Calculated properties

Q: What does r2SCAN give for Co₂PtSn₄ [R3̄m]?
A: The Co 3d orbital occupancy per atom is 8.1, the DOS-weighted average of E − EF over occupied Co 3d states is -1.37 eV, the Pt 5d orbital occupancy per atom is 9.0, the DOS-weighted average of E − EF over occupied Pt 5d states is -3.66 eV, the Sn 5s orbital occupancy per atom is 1.4 and the DOS-weighted average of E − EF over occupied Sn 5s states is -7.55 eV.

Task: estimate the r2SCAN result for Bi₂MoO₆ [Cmce].
Answer: O 2p orbital occupancy per atom 4.9 and occupied O 2p band center relative to the valence band maximum -2.46 eV

Q: What does r2SCAN give for AcNO₄ [Pmmn]?
A: The Ac 6d orbital occupancy per atom is 1.1, the occupied Ac 6d band center relative to the valence band maximum is -2.31 eV, the Ac 5f orbital occupancy per atom is 0.4, the occupied Ac 5f band center relative to the valence band maximum is -1.89 eV, the N 2p orbital occupancy per atom is 1.8 and the occupied N 2p band center relative to the valence band maximum is -8.54 eV.

Q: What does r2SCAN give for La3Rh2Ge3 [Cmcm]?
A: The Ge 4s orbital occupancy per atom is 1.4, the DOS-weighted average of E − EF over occupied Ge 4s states is -8.52 eV, the Ge 4p orbital occupancy per atom is 2.8 and the DOS-weighted average of E − EF over occupied Ge 4p states is -2.48 eV.

Q: What does r2SCAN give for CsCl-type CdDy?
A: The Dy 5d orbital occupancy per atom is 2.5, the DOS-weighted average of E − EF over occupied Dy 5d states is -1.69 eV, the Cd 4d orbital occupancy per atom is 9.9 and the DOS-weighted average of E − EF over occupied Cd 4d states is -8.96 eV.

Task: estimate the r²SCAN+rVV10 result for GeLa₈P₅ [I4̄].
Answer: La 5d orbital occupancy per atom 2.1, La 4f orbital occupancy per atom 0.2, DOS-weighted average of E − EF over occupied La 4f states -1.87 eV, Ge 4s orbital occupancy per atom 1.3, DOS-weighted average of E − EF over occupied Ge 4s states -7.85 eV and Ge 4p orbital occupancy per atom 2.9

Q: What does r²SCAN+U+rVV10 give for Cl₆MnNa₂ [R3̄]?
A: The Mn 3d orbital occupancy per atom is 5.0, the occupied Mn 3d band center relative to the valence band maximum is -3.79 eV, the Cl 3p orbital occupancy per atom is 5.5 and the occupied Cl 3p band center relative to the valence band maximum is -1.56 eV.

Q: What does r2SCAN give for B₂ErFe₂ [I4/mmm]?
A: The Er 5d orbital occupancy per atom is 2.2, the DOS-weighted average of E − EF over occupied Er 5d states is -3.54 eV, the Fe 3d orbital occupancy per atom is 6.7, the DOS-weighted average of E − EF over occupied Fe 3d states is -2.61 eV, the B 2p orbital occupancy per atom is 2.6 and the DOS-weighted average of E − EF over occupied B 2p states is -3.20 eV.

Task: estimate the r2SCAN result for PPtS [P2₁3].
Answer: Pt 5d orbital occupancy per atom 8.7, DOS-weighted average of E − EF over occupied Pt 5d states -4.74 eV, P 3p orbital occupancy per atom 3.2, DOS-weighted average of E − EF over occupied P 3p states -5.66 eV, S 3p orbital occupancy per atom 4.4 and DOS-weighted average of E − EF over occupied S 3p states -5.37 eV

Q: What does r2SCAN give for Ir₂LaTiZn [I4̄m2]?
A: The Ir 5d orbital occupancy per atom is 8.2, the DOS-weighted average of E − EF over occupied Ir 5d states is -2.87 eV, the Zn 3d orbital occupancy per atom is 9.9 and the DOS-weighted average of E − EF over occupied Zn 3d states is -7.16 eV.

Task: estimate the r²SCAN+rVV10 result for AsSe₃Sn [P6₃mc].
Answer: Se 4p orbital occupancy per atom 4.3 and DOS-weighted average of E − EF over occupied Se 4p states -3.26 eV

Q: What does r²SCAN+rVV10 give for C₈H₅NO₆ [C2/c]?
A: The C 2p orbital occupancy per atom is 2.5, the occupied C 2p band center relative to the valence band maximum is -4.42 eV, the H 1s orbital occupancy per atom is 0.6, the occupied H 1s band center relative to the valence band maximum is -5.66 eV, the O 2p orbital occupancy per atom is 4.5 and the occupied O 2p band center relative to the valence band maximum is -3.34 eV.

Task: estimate the r²SCAN+rVV10 result for Cs₂Ni₂PtSe₄ [Fmmm].
Answer: Se 4p orbital occupancy per atom 4.6 and occupied Se 4p band center relative to the valence band maximum -3.38 eV

Q: What does r2SCAN give for CaFeSi₃ [I4mm]?
A: The Fe 3d orbital occupancy per atom is 7.2, the DOS-weighted average of E − EF over occupied Fe 3d states is -1.64 eV, the Si 3p orbital occupancy per atom is 3.0 and the DOS-weighted average of E − EF over occupied Si 3p states is -3.59 eV.

Q: What does r2SCAN give for Li2Cd5O5 [C2/m]?
A: The Cd 4d orbital occupancy per atom is 9.9, the DOS-weighted average of E − EF over occupied Cd 4d states is -8.63 eV, the O 2p orbital occupancy per atom is 5.3 and the DOS-weighted average of E − EF over occupied O 2p states is -3.64 eV.

Task: estimate the r²SCAN+rVV10 result for BiIn2SbTe4 [P2/m].
Answer: Bi 6s orbital occupancy per atom 2.0, DOS-weighted average of E − EF over occupied Bi 6s states -11.51 eV, Bi 6p orbital occupancy per atom 2.7, DOS-weighted average of E − EF over occupied Bi 6p states -4.00 eV, In 5s orbital occupancy per atom 1.7 and DOS-weighted average of E − EF over occupied In 5s states -4.38 eV

Task: estimate the r2SCAN result for LaNiAl [P21/c].
Answer: Al 3p orbital occupancy per atom 2.2 and DOS-weighted average of E − EF over occupied Al 3p states -2.09 eV

Task: estimate the r²SCAN+U result for Cl₄F₃Mn₂Rb₃ [Imm2].
Answer: F 2p orbital occupancy per atom 5.8 and occupied F 2p band center relative to the valence band maximum -3.17 eV

Q: What does r2SCAN give for Ge₄LaPt₂Y [Immm]?
A: The La 5d orbital occupancy per atom is 2.1, the DOS-weighted average of E − EF over occupied La 5d states is -2.61 eV, the La 4f orbital occupancy per atom is 0.2, the DOS-weighted average of E − EF over occupied La 4f states is -1.83 eV, the Y 4d orbital occupancy per atom is 2.2 and the DOS-weighted average of E − EF over occupied Y 4d states is -3.19 eV.

Q: What does r2SCAN give for Au₂CaGa₂Zr [P6̄m2]?
A: The Zr 4d orbital occupancy per atom is 3.1, the DOS-weighted average of E − EF over occupied Zr 4d states is -2.57 eV, the Au 5d orbital occupancy per atom is 9.6, the DOS-weighted average of E − EF over occupied Au 5d states is -5.25 eV, the Ga 4s orbital occupancy per atom is 1.3 and the DOS-weighted average of E − EF over occupied Ga 4s states is -6.84 eV.

Task: estimate the r²SCAN+rVV10 result for NiTa₄Te₄ [Pbam].
Answer: Te 5p orbital occupancy per atom 4.3 and DOS-weighted average of E − EF over occupied Te 5p states -3.12 eV

Q: What does r2SCAN give for Pr5Tl3 [I4/mcm]?
A: The Pr 5d orbital occupancy per atom is 2.1, the DOS-weighted average of E − EF over occupied Pr 5d states is -1.22 eV, the Tl 6s orbital occupancy per atom is 1.3, the DOS-weighted average of E − EF over occupied Tl 6s states is -6.56 eV, the Tl 6p orbital occupancy per atom is 2.3 and the DOS-weighted average of E − EF over occupied Tl 6p states is -1.25 eV.

Task: estimate the r2SCAN result for PdPt₄Ti₅ [P4/mmm].
Answer: Ti 3d orbital occupancy per atom 2.8, DOS-weighted average of E − EF over occupied Ti 3d states -2.09 eV, Pd 4d orbital occupancy per atom 9.2, DOS-weighted average of E − EF over occupied Pd 4d states -3.79 eV, Pt 5d orbital occupancy per atom 8.9 and DOS-weighted average of E − EF over occupied Pt 5d states -4.21 eV

Task: estimate the r2SCAN result for CuIr₂La₂ [C2/c].
Answer: Cu 3d orbital occupancy per atom 9.7 and DOS-weighted average of E − EF over occupied Cu 3d states -2.82 eV

Q: What does r2SCAN give for BaBiEuO₆Sr [P1̄]?
A: The Ba 5p orbital occupancy per atom is 5.9, the occupied Ba 5p band center relative to the valence band maximum is -11.05 eV, the Eu 5d orbital occupancy per atom is 1.3, the occupied Eu 5d band center relative to the valence band maximum is -2.79 eV, the Eu 4f orbital occupancy per atom is 6.2 and the occupied Eu 4f band center relative to the valence band maximum is -0.98 eV.

Q: What does r²SCAN+U give for F₆MnTl₂ [Fm3̄m]?
A: The F 2p orbital occupancy per atom is 5.5 and the occupied F 2p band center relative to the valence band maximum is -2.86 eV.

Task: estimate the r2SCAN result for Ca2RhAu3Ga4 [P-4m2].
Answer: Rh 4d orbital occupancy per atom 8.5, DOS-weighted average of E − EF over occupied Rh 4d states -2.43 eV, Au 5d orbital occupancy per atom 9.6, DOS-weighted average of E − EF over occupied Au 5d states -5.40 eV, Ga 4s orbital occupancy per atom 1.3 and DOS-weighted average of E − EF over occupied Ga 4s states -6.63 eV

Task: estimate the r²SCAN+rVV10 result for C8H7BF4O2Si [P-1].
Answer: H 1s orbital occupancy per atom 0.6, occupied H 1s band center relative to the valence band maximum -5.17 eV, Si 3p orbital occupancy per atom 1.5, occupied Si 3p band center relative to the valence band maximum -4.24 eV, B 2p orbital occupancy per atom 1.3 and occupied B 2p band center relative to the valence band maximum -5.01 eV

Q: What does r2SCAN give for BaNd2MnS5 [I4/mcm]?
A: The Ba 5p orbital occupancy per atom is 6.0, the occupied Ba 5p band center relative to the valence band maximum is -12.68 eV, the Nd 5d orbital occupancy per atom is 1.8, the Mn 3d orbital occupancy per atom is 5.4, the occupied Mn 3d band center relative to the valence band maximum is -2.53 eV and the S 3p orbital occupancy per atom is 4.9.

Q: What does r2SCAN give for Ga₂O₉Se₃ [P6₃/m]?
A: The O 2p orbital occupancy per atom is 4.8 and the occupied O 2p band center relative to the valence band maximum is -2.45 eV.

Q: What does r2SCAN give for BeLaN₃Th [P2₁/m]?
A: The La 5d orbital occupancy per atom is 1.4, the occupied La 5d band center relative to the valence band maximum is -2.28 eV, the La 4f orbital occupancy per atom is 0.2, the occupied La 4f band center relative to the valence band maximum is -1.42 eV, the Th 6d orbital occupancy per atom is 1.7 and the occupied Th 6d band center relative to the valence band maximum is -2.40 eV.

Q: What does r2SCAN give for CeN₄Na₂W [Pmn2₁]?
A: The Ce 5d orbital occupancy per atom is 1.7, the occupied Ce 5d band center relative to the valence band maximum is -2.56 eV, the Ce 4f orbital occupancy per atom is 0.9, the occupied Ce 4f band center relative to the valence band maximum is -1.25 eV, the W 5d orbital occupancy per atom is 3.5 and the occupied W 5d band center relative to the valence band maximum is -3.42 eV.